First-principles data

Calculations on Li3Mn2BeP3 (Cm) with r²SCAN+rVV10 yield a volume of the conventional unit cell (18 atoms) of 281.5 Å³.

Calculations on Br3 Cl1 K2 Pd1 (No. 38) with DFT (PBEsol) yield a volume of the conventional unit cell (14 atoms) of 445.6 Å³.

Calculations on sodium manganese chromium oxide (NaMnCrO₄) (No. 74) with r²SCAN+U yield a volume of the conventional unit cell (Z = 4) of 305.2 Å³ and a volume per atom of 10.90 Å³.

With r2SCAN meta-GGA, we obtain for the La-Cu-Ga compound La₂CuGa₃ (No. 187) a volume of the conventional unit cell (6 atoms) of 139.6 Å³.

Calculations on strontium titanium molybdenum oxide (Sr₂TiMoO₆) (No. 123) with PBE+U yield a volume of the conventional unit cell of 125.7 Å³, a number of atoms in the cell of 10 and a volume per atom of 12.57 Å³.

Calculations on rutile ZnF₂ (No. 136) with r²SCAN+rVV10 yield a volume of the conventional unit cell (Z = 2) of 68.40 Å³.

With DFT (PBE), we obtain for the Ca-Ni-Rh compound CaNi₂Rh (No. 166) a volume of the conventional unit cell (hexagonal axes) of 560.5 Å³ and a number of formula units Z of 9.

Calculations on the Fe-Ni-Rh compound FeNi₂Rh₃ (No. 65) with r2SCAN meta-GGA yield a volume of the conventional unit cell of 151.9 Å³ and a number of formula units Z of 2.

Calculations on lithium chromium vanadium oxide (LiCrV₂O₇) (No. 5) with r²SCAN+U yield a volume of the conventional unit cell (22 atoms) of 258.1 Å³.

Calculations on the Sc-Ir-Ga-Al compound ScIrGa₄Al (No. 123) with r2SCAN meta-GGA yield a volume of the conventional unit cell of 118.9 Å³ and a number of atoms in the cell of 7.

With r²SCAN-L, we obtain for cesium copper sulfide (CsCuS₆) (No. 2) a volume of the conventional unit cell of 832.0 Å³ and a number of atoms in the cell of 32.

With HSE06 hybrid DFT, we obtain for the Rh-In-Sn compound Rh₂InSn₃ (No. 42) a volume of the conventional unit cell (Z = 4) of 467.1 Å³.